compound  space group  system  theory  remark  result
Ba2RuZnO6  Fm-3m  -  MACE-MPA-0 (machine-learned potential)  not the ground state  volume per atom 13.8 Å3/atom
VCrAsO₆  P4₂nm  -  r²SCAN+U and HSE06  -  ν of the strongest IR band 478 cm-1; intensity of the strongest IR band 3451 km/mol; total infrared intensity 11287 km/mol; highest polar LO phonon frequency 825 cm-1
Y2VB6  P6/mmm  -  r2SCAN  -  resistivity–mean free path product along the worst axis 30.2 ×10⁻¹⁶ Ω m²
NbCrSi  P-62m  -  r2SCAN  -  maximum magnetic moment on an individual atom 2.36 μB; magnetization 0.58 T; magnitude of the spin polarisation of the Fermi-level density of states 28 %; energetic preference for ferromagnetism over the lowest-lying alternative ordering 44 meV per magnetic atom
Li₂CdC₂O₆  R3̄  -  r²SCAN+rVV10  -  m_h (∥ ab) 2.3 m₀; m_h* along c 5.2 m₀
Mg₂BaF₆  P4/mmm  T = 300 K  r2SCAN  -  wavenumber below which vibrational modes carry 50% of the heat current 54 cm-1; wavenumber below which vibrational modes carry 90% of the heat current 292 cm-1
I4/mmm La2BiO2(101) on Pm-3m K3AuO(110)  -  -  r²SCAN+rVV10 with HSE06 band edges  this method failed a lab check: a barrier's change between two metals on one substrate  n-type Schottky barrier -0.0171 eV; p-type Schottky barrier 1.42 eV
Pt₂Fe  I4₁/amd  -  r2SCAN  -  magnetic moment per atom 1.34 μB/atom